According to r2SCAN meta-GGA, ZrTaNi2 in Amm2 has a bulk modulus of 181 GPa.
According to r2SCAN meta-GGA, STi2 in Pnnm has a bulk modulus of 157 GPa.
At the r2SCAN meta-GGA level, Mn2Ti7 in C2/m shows a bulk modulus of 137 GPa.
According to r2SCAN meta-GGA, AlPd6Sb2 in P-62m has a bulk modulus of 144 GPa.
At the r2SCAN meta-GGA level, MgPt6Ta in P4/mmm shows a bulk modulus of 238 GPa.
At the r2SCAN meta-GGA level, Nb2P5 in Pnma shows a bulk modulus of 147 GPa.
According to r2SCAN+D3(BJ), Se6SnTi2 in P-31m has a bulk modulus of 36 GPa.
At the PET-OMat-S+D3(BJ) (machine-learned potential) level, Bi4Mg5Sr in P-3m1 shows a bulk modulus of 39 GPa.
According to r2SCAN+rVV10, NiMn3O8·4H2O in P-1 has a bulk modulus of 41 GPa.
At the r2SCAN meta-GGA level, MgNi3Rh3P4 in P-6m2 shows a bulk modulus of 203 GPa.
At the r2SCAN meta-GGA level, Cu2Ge2Mg2Sr in R-3m shows a bulk modulus of 63 GPa.
According to r2SCAN meta-GGA, Ge8IrPt7Ti8 in F-43m has a bulk modulus of 169 GPa.
According to HSE06 hybrid DFT, BiIn2Ni3 in P-6m2 has a bulk modulus of 110 GPa.
At the r2SCAN meta-GGA level, AsBiCa2O6 in Cmc21 shows a bulk modulus of 71 GPa.
At the GGA-PBEsol level, Al6Co5 in Immm shows a bulk modulus of 171 GPa.
According to r2SCAN+rVV10, STl2 in P63/mmc has a bulk modulus of 22 GPa.